We ran PET-OMAD-S (machine-learned potential) on tetragonal Ni2CuAl [#123] and found that its lowest zone-centre optic mode frequency (negative when imaginary) is 182.6 cm^-1, its average linear thermal expansion coefficient at room temperature is 14.36 ppm/K, its heat-capacity-weighted average of the mode Grüneisen parameters at room temperature is 2.201, its constant-pressure heat capacity at room temperature is 93.12 J/(mol K) and its S_298.15 is 106.48 J/(mol K).

When rhombohedral CrB3 [#166] is calculated with DFT-PBEsol, the lowest zone-centre optic mode frequency (negative when imaginary) is 282.8 cm^-1, the average linear thermal expansion coefficient at room temperature is 2.877 ppm/K, the heat-capacity-weighted average of the mode Grüneisen parameters at room temperature is 0.702, the constant-pressure heat capacity at room temperature is 58.28 J/(mol K) and the S_298.15 is 38.880 J/(mol K).

When monoclinic LaO2 [#12] is calculated with DFT-PBEsol, the lowest zone-centre optic mode frequency (negative when imaginary) is 102.8 cm^-1, the average linear thermal expansion coefficient at room temperature is 9.265 ppm/K, the heat-capacity-weighted average of the mode Grüneisen parameters at room temperature is 1.569, the constant-pressure heat capacity at room temperature is 63.42 J/(mol K) and the S_298.15 is 71.46 J/(mol K).

When CuAl3As2Se2 [P-4m2] is calculated with DFT-PBEsol, the lowest zone-centre optic mode frequency (negative when imaginary) is 58.62 cm^-1, the average linear thermal expansion coefficient at room temperature is 5.411 ppm/K, the heat-capacity-weighted average of the mode Grüneisen parameters at room temperature is 0.696, the constant-pressure heat capacity at room temperature is 180.88 J/(mol K) and the S_298.15 is 245.36 J/(mol K).

We ran DFT-PBEsol on orthorhombic BaMg2Sb2 [#70] and found that its lowest zone-centre optic mode frequency (negative when imaginary) is 43.91 cm^-1, its average linear thermal expansion coefficient at room temperature is 14.08 ppm/K, its heat-capacity-weighted average of the mode Grüneisen parameters at room temperature is 1.280, its constant-pressure heat capacity at room temperature is 120.85 J/(mol K) and its S_298.15 is 206.80 J/(mol K).

We ran DFT-PBEsol on hexagonal TiRuAl2 [#187] and found that its lowest zone-centre optic mode frequency (negative when imaginary) is 138.4 cm^-1, its average linear thermal expansion coefficient at room temperature is 8.491 ppm/K, its in-plane (⊥ c) coefficient of linear thermal expansion at room temperature is 7.991 ppm/K, its c-axis coefficient of thermal expansion (CTE) at room temperature is 9.490 ppm/K, its heat-capacity-weighted average of the mode Grüneisen parameters at room temperature is 1.478 and its constant-pressure heat capacity at room temperature is 92.16 J/(mol K).

We ran PET-OMAD-S (machine-learned potential) on full-Heusler Ba2AuSb and found that its lowest zone-centre optic mode frequency (negative when imaginary) is 35.19 cm^-1, its average linear thermal expansion coefficient at room temperature is 23.43 ppm/K, its heat-capacity-weighted average of the mode Grüneisen parameters at room temperature is 2.017, its constant-pressure heat capacity at room temperature is 103.00 J/(mol K) and its S_298.15 is 228.48 J/(mol K).

We ran DFT-PBEsol on rhombohedral Ba2BiI [#166] and found that its lowest zone-centre optic mode frequency (negative when imaginary) is 54.03 cm^-1, its average linear thermal expansion coefficient at room temperature is 22.65 ppm/K, its heat-capacity-weighted average of the mode Grüneisen parameters at room temperature is 1.553, its constant-pressure heat capacity at room temperature is 101.92 J/(mol K) and its S_298.15 is 219.48 J/(mol K).

We ran DFT-r2SCAN on hexagonal TiRhAl2 [#187] and found that its lowest zone-centre optic mode frequency (negative when imaginary) is 135.5 cm^-1, its average linear thermal expansion coefficient at room temperature is 9.226 ppm/K, its in-plane (⊥ c) coefficient of linear thermal expansion at room temperature is 11.20 ppm/K, its c-axis coefficient of thermal expansion (CTE) at room temperature is 5.276 ppm/K, its heat-capacity-weighted average of the mode Grüneisen parameters at room temperature is 1.526 and its constant-pressure heat capacity at room temperature is 92.80 J/(mol K).

When orthorhombic SnSi3O8 [#65] is calculated with PET-OMAD-S (machine-learned potential), the lowest zone-centre optic mode frequency (negative when imaginary) is 170.5 cm^-1, the average linear thermal expansion coefficient at room temperature is 5.066 ppm/K, the heat-capacity-weighted average of the mode Grüneisen parameters at room temperature is 1.296, the constant-pressure heat capacity at room temperature is 190.2 J/(mol K) and the S_298.15 is 135.2 J/(mol K).

When orthorhombic Cd2BeSeTe2 [#44] is calculated with DFT-r2SCAN, the lowest zone-centre optic mode frequency (negative when imaginary) is 33.55 cm^-1, the average linear thermal expansion coefficient at room temperature is 7.289 ppm/K, the heat-capacity-weighted average of the mode Grüneisen parameters at room temperature is 0.793, the constant-pressure heat capacity at room temperature is 141.60 J/(mol K) and the S_298.15 is 240.42 J/(mol K).

We ran DFT-r2SCAN on monoclinic InAl2P2As [#8] and found that its lowest zone-centre optic mode frequency (negative when imaginary) is 84.99 cm^-1, its average linear thermal expansion coefficient at room temperature is 3.811 ppm/K, its heat-capacity-weighted average of the mode Grüneisen parameters at room temperature is 0.572, its constant-pressure heat capacity at room temperature is 130.08 J/(mol K) and its S_298.15 is 158.16 J/(mol K).